Computed values

We ran DFT (r2SCAN) on monoclinic Mg2NiTa2O8 [C2/m] and found that its volume of the unit cell is 294.6 Å³ and its number of atoms in the cell is 26. When GeSiO4 [C2221] is calculated with MACE-MPA-0 (machine-learned potential), the volume of the unit cell is 376.2 Å³ and the number of formula units Z is 4. When tetragonal VF5 [P-4] is calculated with r²SCAN+rVV10, the volume of the unit cell is 903.8 Å³ and the number of atoms in the cell is 48. We ran DFT (r2SCAN) on Ta4GaB [P4/mcc] and found that its volume of the unit cell (Z = 2) is 181.9 Å³. When monoclinic InSb [C2/m] is calculated with DFT-PBEsol, the volume of the unit cell (Z = 2) is 104.4 Å³. When wurtzite MgS is calculated with DFT (r2SCAN), the volume of the unit cell (4 atoms) is 90.73 Å³ and the volume per atom is 22.68 Å³. When MnNiCl6 [P-31m] is calculated with r²SCAN+rVV10, the volume of the unit cell is 179.2 Å³ and the number of atoms in the cell is 8. When monoclinic C4H16I4N2O2Pb [P21/c] is calculated with r²SCAN+rVV10, the volume of the unit cell is 791.1 Å³ and the number of formula units Z is 2. We ran DFT-PBEsol on orthorhombic LiBi2 [Cmcm] and found that its volume of the unit cell (12 atoms) is 321.2 Å³ and its volume per atom is 26.77 Å³. We ran PET-OMAD-S (machine-learned potential) on rhombohedral MgPb3S4 [R-3m] and found that its volume of the unit cell (hexagonal axes, 24 atoms) is 565.3 Å³. When tetragonal Nb5Au2Zn [P4/mmm] is calculated with DFT (r2SCAN), the volume of the unit cell (8 atoms) is 140.2 Å³. When ZrTiN [Pmn21] is calculated with PET-OMat-S (machine-learned potential), the volume of the unit cell (Z = 2) is 86.04 Å³.